1. Co4Sn5 [C2/m, no. 12]: r2SCAN (remark: the magnetic order is undecided) maximum local magnetic moment 1.92 Bohr magnetons, magnitude of the spin polarisation P at the Fermi energy 54 %
2. Ba2Ag2US5 [C2/m]: r2SCAN+rVV10 E_above_hull 0.0 meV/atom, cohesive energy 4.85 eV atom⁻¹, crystallographic density Dx 5.87 g/cc, ΔEf with SOC -1.631 eV atom⁻¹
3. CrP3O9 [C2/c, no. 15]: r2SCAN+U hole effective mass along the b axis 13 m_e, mh* (⊥ ab plane) 16 m_e, mh* (∥ a) 28 m_e
4. BaCaNiF7 [P2_1/c, no. 14]: HSE06 calculated minimum direct energy gap 3.33 eV
5. K3CS3Cl [R-3c]: r2SCAN volume per atom 27.6 Å3/atom
6. Mg2Cu3Zn [R-3m, no. 166]: r2SCAN Zn quadrupolar asymmetry parameter ηQ 0.00, magnitude of e²qQ/h at the Zn site 18.2 MHz, highest Zn NQR frequency 5.45 MHz
7. O [Cmcm], at 3 GPa: HSE06+D3 calculated Eg (direct) 2.085 eV
8. Ga3AsS3 [Cm, no. 8]: r2SCAN+rVV10 formation enthalpy -0.68 eV atom⁻¹
9. YMg12 [I4/mmm]: r2SCAN first-neighbor distance r(Mg–Mg) 2.93 Å, Y–Mg nearest-neighbor distance 3.59 Å
10. Zr5Si3 contact on Si(111), with Ba segregated at the interface: r2SCAN with HSE06 band edges (remark: this method failed its lab check) φBn 0.08 eV, φBp 1.04 eV
11. Rb6(AsF6)F6 [R-3, no. 148]: r2SCAN density of states at the Fermi energy 0.61 per eV per atom
12. MnPdAs [Pnma, no. 62]: r2SCAN average atomic basin volume of manganese from Bader analysis 12.1 Å^3, average atomic basin volume of palladium from Bader analysis 17.2 Å^3, average atomic basin volume of arsenic from Bader analysis 18.8 Å^3
13. Cr3Ge contact on ZnS(110): r2SCAN with HSE06 band edges (remark: this method failed its lab check) φBn 1.32 eV, φBp 2.04 eV
14. ZrMoCrN3 [Imm2, no. 44]: N12 volume per atom 10.0 Å3/atom
15. Pt2AuAl [P4/mmm, no. 123]: r2SCAN L* 83, CIELAB a* (+ red, − green) 0.00, CIELAB b* 11, chroma (C*ab) 11
16. Ca2PdSn2 [P4/mbm, no. 127]: r2SCAN L* 78, CIELAB a* (+ red, − green) 4, CIELAB b* 2, chroma (C*ab) 4